1. Ba3La (space group No. 139): DFT (PBEsol) unit cell volume (8 atoms) 385.8 Å³